Computed values

Crystal	Space group	System	Theory	Unpaired electrons (charge +1)	Unpaired electrons (charge 0)	Unpaired electrons (charge -1)
Ba3CdTa2O9	P-3m1, trigonal	substitutional potassium impurity at the barium site, crystallographic site 2d, x/a = 1/3, y/b = 2/3, z/c = 0.34	r²SCAN with HSE06 band edges	0.00	1	0.00